compound; space group; method; result
Sc₂CoNiGa₁₀; No. 123; r2SCAN; "electrons per atom (filled shells, Ga 4s) 1.1; band centre from the Fermi level (filled shells, Ga 4s) -6.93 eV; electrons per atom (filled shells, Ga 4p) 2.1; band centre from the Fermi level (filled shells, Ga 4p) -4.15 eV"
BaMo₂(PO₄)₃; No. 167; r2SCAN+U; "electrons per atom (filled shells, Ba 5p) 6.0; band centre from the Fermi level (filled shells, Ba 5p) -12.54 eV; electrons per atom (filled shells, Mo 4d) 3.8; band centre from the Fermi level (filled shells, Mo 4d) -3.78 eV; electrons per atom (filled shells, P 3p) 1.0; band centre from the Fermi level (filled shells, P 3p) -6.97 eV"
ScCo₂RuB; No. 123; r2SCAN; "electrons per atom (filled shells, Sc 3d) 1.8; band centre from the Fermi level (filled shells, Sc 3d) -2.00 eV; electrons per atom (filled shells, Co 3d) 7.8; band centre from the Fermi level (filled shells, Co 3d) -1.92 eV; electrons per atom (filled shells, Ru 4d) 7.4; band centre from the Fermi level (filled shells, Ru 4d) -2.34 eV"
C₄H₄N₂O₂; No. 61; r2SCAN+rVV10; "electrons per atom (filled shells, C 2p) 2.5; band centre from the valence band top (filled shells, C 2p) -5.09 eV; electrons per atom (filled shells, H 1s) 0.5; band centre from the valence band top (filled shells, H 1s) -5.71 eV; electrons per atom (filled shells, O 2p) 4.7; band centre from the valence band top (filled shells, O 2p) -3.36 eV"
BaSrAg2Zn2; P-3m1; r2SCAN; "electrons per atom (filled shells, Ba 5p) 6.0; band centre from the Fermi level (filled shells, Ba 5p) -14.12 eV; electrons per atom (filled shells, Ag 4d) 9.9; band centre from the Fermi level (filled shells, Ag 4d) -5.07 eV; electrons per atom (filled shells, Zn 3d) 10; band centre from the Fermi level (filled shells, Zn 3d) -7.51 eV"
C₃H₁₃CaO₁₁P; No. 4; r2SCAN+rVV10; "electrons per atom (filled shells, H 1s) 0.4; band centre from the valence band top (filled shells, H 1s) -6.17 eV; electrons per atom (filled shells, C 2p) 2.4; band centre from the valence band top (filled shells, C 2p) -5.36 eV; electrons per atom (filled shells, P 3p) 1.1; band centre from the valence band top (filled shells, P 3p) -5.20 eV"
Ta₅SnB₂; No. 140; r2SCAN; "electrons per atom (filled shells, Ta 5d) 4.0; band centre from the Fermi level (filled shells, Ta 5d) -2.41 eV; electrons per atom (filled shells, Sn 5s) 1.2; band centre from the Fermi level (filled shells, Sn 5s) -8.85 eV; electrons per atom (filled shells, Sn 5p) 3.0; band centre from the Fermi level (filled shells, Sn 5p) -3.62 eV"
ZnGa3ON3; P1; r2SCAN; "electrons per atom (filled shells, Zn 3d) 9.9; band centre from the valence band top (filled shells, Zn 3d) -5.27 eV; electrons per atom (filled shells, Ga 4s) 0.7; band centre from the valence band top (filled shells, Ga 4s) -7.31 eV; electrons per atom (filled shells, Ga 4p) 0.9; band centre from the valence band top (filled shells, Ga 4p) -3.61 eV"
Rb₄Bi₂O₅; No. 8; r2SCAN; "electrons per atom (filled shells, Rb 4p) 6.0; band centre from the valence band top (filled shells, Rb 4p) -9.86 eV; electrons per atom (filled shells, Bi 6s) 1.4; band centre from the valence band top (filled shells, Bi 6s) -8.17 eV; electrons per atom (filled shells, Bi 6p) 1.8; band centre from the valence band top (filled shells, Bi 6p) -2.45 eV"
Y₂Pt₄ZnAl₃; No. 115; r2SCAN; "electrons per atom (filled shells, Al 3p) 2.3; band centre from the Fermi level (filled shells, Al 3p) -3.58 eV"
Y₂Bi₂O₇; No. 4; r2SCAN; "electrons per atom (filled shells, Y 4d) 1.1; band centre from the valence band top (filled shells, Y 4d) -2.71 eV; electrons per atom (filled shells, Bi 6s) 1.4; band centre from the valence band top (filled shells, Bi 6s) -8.62 eV; electrons per atom (filled shells, Bi 6p) 1.2; band centre from the valence band top (filled shells, Bi 6p) -3.99 eV"
C₁₀H₁₀N₄S; No. 2; r2SCAN+rVV10; "electrons per atom (filled shells, C 2p) 2.7; band centre from the valence band top (filled shells, C 2p) -5.13 eV; electrons per atom (filled shells, H 1s) 0.7; band centre from the valence band top (filled shells, H 1s) -6.01 eV; electrons per atom (filled shells, N 2p) 3.1; band centre from the valence band top (filled shells, N 2p) -5.32 eV"
Bi3AuO6; P2/m; r2SCAN; "electrons per atom (filled shells, Bi 6s) 1.8; band centre from the valence band top (filled shells, Bi 6s) -8.74 eV; electrons per atom (filled shells, Bi 6p) 1.3; band centre from the valence band top (filled shells, Bi 6p) -3.99 eV; electrons per atom (filled shells, Au 5d) 8.8; band centre from the valence band top (filled shells, Au 5d) -4.43 eV"
Y2CoIrGa4; Amm2; r2SCAN; "electrons per atom (filled shells, Ga 4s) 1.1; band centre from the Fermi level (filled shells, Ga 4s) -6.68 eV; electrons per atom (filled shells, Ga 4p) 2.2; band centre from the Fermi level (filled shells, Ga 4p) -2.97 eV"
Tl₃AuO₆; No. 2; r2SCAN; "electrons per atom (filled shells, Tl 6s) 0.8; band centre from the Fermi level (filled shells, Tl 6s) -5.34 eV; electrons per atom (filled shells, Tl 6p) 0.7; band centre from the Fermi level (filled shells, Tl 6p) -3.17 eV; electrons per atom (filled shells, Au 5d) 8.8; band centre from the Fermi level (filled shells, Au 5d) -3.83 eV"
RbAtBr2; R-3m; r2SCAN+rVV10; "electrons per atom (filled shells, Rb 4p) 6.0; band centre from the valence band top (filled shells, Rb 4p) -9.92 eV; electrons per atom (filled shells, At 6p) 4.8; band centre from the valence band top (filled shells, At 6p) -1.15 eV; electrons per atom (filled shells, Br 4p) 5.5; band centre from the valence band top (filled shells, Br 4p) -2.02 eV"
Mg₂Co₃Ga₄; No. 69; r2SCAN; "electrons per atom (filled shells, Co 3d) 7.8; band centre from the Fermi level (filled shells, Co 3d) -2.64 eV; electrons per atom (filled shells, Ga 4s) 1.2; band centre from the Fermi level (filled shells, Ga 4s) -6.78 eV; electrons per atom (filled shells, Ga 4p) 2.5; band centre from the Fermi level (filled shells, Ga 4p) -3.94 eV"
Y₂Au₃InAl₄; No. 115; r2SCAN; "electrons per atom (filled shells, In 5p) 2.4; band centre from the Fermi level (filled shells, In 5p) -3.75 eV; electrons per atom (filled shells, Al 3p) 2.4; band centre from the Fermi level (filled shells, Al 3p) -3.39 eV"
NaPbIn2Br6; R3; r2SCAN+rVV10; "electrons per atom (filled shells, Pb 6s) 2.0; band centre from the valence band top (filled shells, Pb 6s) -8.33 eV; electrons per atom (filled shells, Pb 6p) 1.3; electrons per atom (filled shells, In 5s) 1.7; band centre from the valence band top (filled shells, In 5s) -3.78 eV; electrons per atom (filled shells, In 5p) 1.1"
RbTl₂InBr₄; No. 10; r2SCAN+rVV10; "electrons per atom (filled shells, Rb 4p) 6.0; band centre from the valence band top (filled shells, Rb 4p) -10.50 eV; electrons per atom (filled shells, Tl 6s) 2.0; band centre from the valence band top (filled shells, Tl 6s) -4.36 eV; electrons per atom (filled shells, Tl 6p) 0.8; electrons per atom (filled shells, In 5s) 1.9"
LaAc₃S₆; No. 148; r2SCAN+rVV10; "electrons per atom (filled shells, S 3p) 4.7; band centre from the valence band top (filled shells, S 3p) -1.17 eV"
Pb₂CdOsO₆; No. 14; r2SCAN; "electrons per atom (filled shells, Os 5d) 5.1; band centre from the Fermi level (filled shells, Os 5d) -5.06 eV; electrons per atom (filled shells, O 2p) 4.9; band centre from the Fermi level (filled shells, O 2p) -3.96 eV"
Ba₂PdRuO₆; No. 87; r2SCAN; "electrons per atom (filled shells, O 2p) 5.0; band centre from the Fermi level (filled shells, O 2p) -3.08 eV"
Rh₃Ir₂; No. 11; r2SCAN; "electrons per atom (filled shells, Rh 4d) 8.1; band centre from the Fermi level (filled shells, Rh 4d) -3.25 eV; electrons per atom (filled shells, Ir 5d) 7.8; band centre from the Fermi level (filled shells, Ir 5d) -3.80 eV"
Zr₃RhO; No. 63; r2SCAN; "electrons per atom (filled shells, Zr 4d) 2.9; band centre from the Fermi level (filled shells, Zr 4d) -2.23 eV; electrons per atom (filled shells, Rh 4d) 8.2; band centre from the Fermi level (filled shells, Rh 4d) -3.18 eV; electrons per atom (filled shells, O 2p) 4.9; band centre from the Fermi level (filled shells, O 2p) -6.98 eV"
YWO4Br; P-1; r2SCAN; "electrons per atom (filled shells, Br 4p) 5.5; band centre from the valence band top (filled shells, Br 4p) -1.24 eV"
Tl₂Ti₄O₉; No. 12; r2SCAN; "electrons per atom (filled shells, O 2p) 4.9; band centre from the valence band top (filled shells, O 2p) -2.38 eV"
TlBC₄N₄; No. 88; r2SCAN; "electrons per atom (filled shells, C 2p) 2.5; band centre from the valence band top (filled shells, C 2p) -2.92 eV; electrons per atom (filled shells, N 2p) 3.5; band centre from the valence band top (filled shells, N 2p) -1.96 eV"
NaTlMg₂F₆; No. 123; r2SCAN; "electrons per atom (filled shells, Tl 6s) 1.9; band centre from the valence band top (filled shells, Tl 6s) -2.07 eV; electrons per atom (filled shells, Tl 6p) 0.5; band centre from the valence band top (filled shells, Tl 6p) -3.77 eV; electrons per atom (filled shells, F 2p) 5.8; band centre from the valence band top (filled shells, F 2p) -3.24 eV"
CuZn₂GaSe₄; No. 160; r2SCAN; "electrons per atom (filled shells, Cu 3d) 9.7; band centre from the Fermi level (filled shells, Cu 3d) -2.28 eV; electrons per atom (filled shells, Zn 3d) 10; band centre from the Fermi level (filled shells, Zn 3d) -8.11 eV; electrons per atom (filled shells, Ga 4s) 1.2; band centre from the Fermi level (filled shells, Ga 4s) -8.38 eV"
Tl₂(IO₃)₃; No. 2; r2SCAN; "electrons per atom (filled shells, Tl 6s) 1.6; band centre from the valence band top (filled shells, Tl 6s) -2.69 eV; electrons per atom (filled shells, Tl 6p) 0.6; band centre from the valence band top (filled shells, Tl 6p) -3.30 eV; electrons per atom (filled shells, I 5p) 2.2; band centre from the valence band top (filled shells, I 5p) -5.21 eV"
LaIr₂Zn₄; No. 136; r2SCAN; "electrons per atom (filled shells, La 5d) 2.4; band centre from the Fermi level (filled shells, La 5d) -3.14 eV; electrons per atom (filled shells, La 4f) 0.3; band centre from the Fermi level (filled shells, La 4f) -1.85 eV; electrons per atom (filled shells, Ir 5d) 8.5; band centre from the Fermi level (filled shells, Ir 5d) -2.30 eV"